According to r2SCAN, Bi2 Ni3 S2 [#166] has a volume-normalised absorption cross-section of a small spherical particle in water over 400–700 nm of 15 μm²/μm³ and a volume-normalised absorption cross-section of a small spherical particle in water over 700–1350 nm of 5.7 μm²/μm³.
At the r2SCAN level, AgAu4Sb [Cmmm] shows a volume-normalised absorption cross-section of a small spherical particle in water over 400–700 nm of 16 μm²/μm³ and a volume-normalised absorption cross-section of a small spherical particle in water over 700–1350 nm of 3.9 μm²/μm³.
At the r2SCAN level, Au1 In1 Nb2 [#139] shows a volume-normalised absorption cross-section of a small spherical particle in water over 400–700 nm of 12 μm²/μm³ and a volume-normalised absorption cross-section of a small spherical particle in water over 700–1350 nm of 5.9 μm²/μm³.
At the r2SCAN level, SrCa6Mg5 [Cmmm] shows a volume-normalised absorption cross-section of a small spherical particle in water over 400–700 nm of 44 μm²/μm³ and a volume-normalised absorption cross-section of a small spherical particle in water over 700–1350 nm of 4.9 μm²/μm³.